| Formula | Space group | Method | Result |
|---|---|---|---|
| CaMnIn₄Se₈ | R3m | r2SCAN+rVV10 | energy above hull (E_hull) 71 meV atom⁻¹; E_coh per atom 3.59 eV per atom; total density of states (TDOS) at E_F 0.04 per eV per atom; unenhanced Sommerfeld coefficient γ 1.4 mJ/(mol K²); crystal density 5.25 g cm⁻³ |
| Ta₅B₆ | Cmmm | r2SCAN | energy above hull (E_hull) 0.0 meV atom⁻¹; E_coh per atom 7.84 eV per atom; total density of states (TDOS) at E_F 0.23 per eV per atom; unenhanced Sommerfeld coefficient γ 5.9 mJ/(mol K²); crystal density 13.76 g cm⁻³; formation energy per atom including spin-orbit coupling -0.851 eV per atom |